Simulation summary

We ran r²SCAN+rVV10 on Mn1 Rh1 (Pm$\bar{3}$m) and found that its magnetic moment per formula unit is 4.15 μB.

We ran PBE on Cu1 Fe1 Hf2 O6 (R3) and found that its magnetic moment per formula unit is 5.0 μB.

When Y2AlVO6 (P21/c) is calculated with r2SCAN, the magnetic moment per formula unit is 0.00 μB.

When D03 Mn$_3$Ga (Fm$\bar{3}$m) is calculated with r2SCAN (remark: not the ground state; doubtful), the magnetic moment per formula unit is 6.48 μB.